DFT results

## SnSiO₄ (P6₃mc)
DFT (PBEsol) results
volume of the unit cell (12 atoms): 268.9 Å³

## BaYS₂ (R3m)
r²SCAN+rVV10 results
volume of the unit cell (hexagonal axes, Z = 3): 309.4 Å³
volume per atom: 25.78 Å³

## Zn₈S₆TeSe (Pm)
Stillinger-Weber (force field) results
volume of the unit cell: 342.7 Å³
number of formula units Z: 1

## Ga₂PSb (P4̄m2)
DFT (PBE) results
volume of the unit cell (4 atoms): 100.6 Å³